Calculations on NiRu2Al3 in P-3m1 with PET-OMAD-S (machine-learned potential) yield a cell volume V (Z = 1) of 75.72 Å³.
With DFT-PBEsol, we obtain for Ni4Au2Sn7 in C2/m a cell volume V (Z = 2) of 494.3 Å³.
Calculations on V6Fe7 in R-3m with DFT (r2SCAN) yield a cell volume V (hexagonal axes) of 480.5 Å³ and a number of formula units Z of 3.
Calculations on Pb4Zr3O10 in I4/mmm with MACE-MPA-0 (machine-learned potential) yield a cell volume V of 524.7 Å³ and a number of atoms in the cell of 34.
With r²SCAN+SOC, we obtain for BePbS2 in Pmc21 a cell volume V (Z = 2) of 188.3 Å³.
Calculations on In3Al2P3Sb2 in R3m with DFT (r2SCAN) yield a cell volume V (hexagonal axes) of 812.1 Å³ and a number of formula units Z of 3.
Calculations on CdGeBr6 in R-3 with optB88-vdW yield a cell volume V (hexagonal axes) of 678.0 Å³ and a number of formula units Z of 3.
With DFT-PBEsol, we obtain for Tl2PdO2 in Immm a cell volume V (10 atoms) of 167.0 Å³.
With SevenNet-l3i5+D3(BJ) (machine-learned potential), we obtain for GaAlAs2 in P3m1 a cell volume V of 91.45 Å³ and a number of formula units Z of 1.
Calculations on H2NiO2 in C2/m with rev-vdW-DF2 yield a cell volume V of 76.30 Å³ and a number of formula units Z of 2.
With DFT (LDA), we obtain for rock-salt NaCl a cell volume V of 164.9 Å³ and a number of formula units Z of 4.
Calculations on Ag3Y6Al2In in Immm with DFT-PBEsol yield a cell volume V (24 atoms) of 569.4 Å³ and a volume per atom of 23.73 Å³.
With HISS, we obtain for niobium diphosphide in C2/m a cell volume V of 187.4 Å³ and a number of atoms in the cell of 12.
Calculations on Mg2LaAs2 in P-3m1 with HSE12 yield a cell volume V of 119.8 Å³ and a number of atoms in the cell of 5.
Calculations on thorium dodecaboride in Fm-3m with SevenNet-0 (machine-learned potential) yield a cell volume V of 440.5 Å³, a number of atoms in the cell of 52 and a volume per atom of 8.471 Å³.
With DFT (r2SCAN), we obtain for beryllium silicon nitride in Pca2_1 a cell volume V of 137.2 Å³ and a number of atoms in the cell of 16.